Calculated properties

crystal & space group & system & functional & remark & result \\
\hline
La$_{3}$MnPd$_{12}$ & P4/mmm, #123 & - & DFT-r2SCAN & - & shear modulus G 42.3 GPa; E-modulus 114 GPa; transverse contraction ratio 0.35; D$_{calc}$ 10.3 g/cm3; K 125 GPa; elastic anisotropy (universal index) 0.19 \\
A15 V$_{3}$Ge & - & -1.5% strain along the [001] axis, no transverse cell relaxation & HSE12s & without LO-TO splitting & highest optical phonon frequency at Γ 337 cm-1 \\